Simulation summary

RPA, on RPBE's structures run on Nb5Ge3C (10-10) in P63/mcm, no. 193, sites: 2 finished: adsorption energy of CO in the RPA = -1.60 eV